Calculated properties

hexagonal VWIr6 (P-6m2) by DFT (r2SCAN) -> incompressibility 366 GPa
rhombohedral Mg2AlPaS6 (R3) by r²SCAN shifted to the HSE06 gap -> photon energy at which the direct absorption coefficient reaches 1 μm⁻¹ 2.98 eV, calculated blueshift of the absorption onset from the bandgap 0.23 eV, photon energy at which the direct absorption coefficient reaches 10 μm⁻¹ 3.25 eV, direct absorption coefficient at 589 nm 0.00 per μm, η_max of an ideal 0.5 μm thick solar cell (direct transitions only) 4.4 %